compound	symmetry	case	theory	result
Ga5RuMn4	P4/m, No. 83	(210) facet	r2SCAN meta-GGA	vacuum work function 4.25 eV
Ba2PdCmO6	Fm-3m, No. 225	-	r2SCAN meta-GGA	volume-normalised absorption cross-section of a small spherical particle in water over 400–700 nm 8.6 μm²/μm³; volume-normalised absorption cross-section of a small spherical particle in water over 700–1350 nm 22 μm²/μm³
Zn2Ti6C	Fm-3m, No. 225	-	BEEF-vdW	average DOS within approximately ±0.2 eV of the Fermi level 1.457 states/eV per atom
CuAuCs2TeSe	C2/m, No. 12	2:2 superlattice	r2SCAN+D4	enthalpy of formation -0.78 eV atom⁻¹
Rh2Lu Laves phase	-	-	r2SCAN meta-GGA	G-modulus 74.3 GPa; modulus of elasticity 196 GPa; Poisson ratio 0.32; crystallographic density D_x 12.4 g/cm^3; B 179 GPa; universal anisotropy index A^U 0.34
ordered In0.5Ga0.5F2	C2/c, No. 15	p-type carriers	HSE06+SOC	peak thermoelectric power factor per relaxation time at 300 K 8.5 ×10¹⁰ W/(m K² s); peak thermoelectric power factor per relaxation time at 600 K 18 ×10¹⁰ W/(m K² s); peak thermoelectric power factor per relaxation time at 900 K 25 ×10¹⁰ W/(m K² s)
Cu2LiSbSe4	I-42m, No. 121	-	r2SCAN meta-GGA	a-axis length 5.781 angstrom; c 11.25 angstrom; crystallographic density D_x 5.050 g/cm^3; mean distance to the closest neighbouring atom 2.445 angstrom
CuCaO2	Cmmm, No. 65	-	r2SCAN meta-GGA	root-mean-square displacement of calcium atoms along a at 298 K 0.087 angstrom; u_rms(Ca) along b at 298 K 0.083 angstrom; rms vibrational amplitude of calcium in the c direction at 298 K 0.088 angstrom; root-mean-square displacement of copper atoms along a at 298 K 0.063 angstrom; u_rms(Cu) along b at 298 K 0.067 angstrom; rms vibrational amplitude of copper in the c direction at 298 K 0.097 angstrom
CuAgZnGa	F-43m	-	r2SCAN meta-GGA	ω_p 8.40 eV; Fermi velocity v_F (rms) 14.4 ×10⁵ m/s; ρ_0λ product 10.2 ×10⁻¹⁶ Ω m²
PtLaI	P-3m1, No. 164	-	r2SCAN+D3(BJ)	electron effective mass m* 1.31 mₑ
Ga2CuSc8	C2/m, No. 12	-	r2SCAN meta-GGA	scandium 3d occupation number per atom 1.9; occupied Sc 3d band center relative to the Fermi level -1.18 eV; copper 3d occupation number per atom 9.7; occupied Cu 3d band center relative to the Fermi level -3.41 eV; gallium 4s occupation number per atom 1.3; occupied Ga 4s band center relative to the Fermi level -6.59 eV
FeV12Ge3	Pmmm, No. 47	-	r2SCAN meta-GGA	enthalpy of formation -0.30 eV atom⁻¹